Calculated properties

PBEsol run on Fe3Ni2 [C2/m] finished: unit cell volume (10 atoms) = 109.0 Å³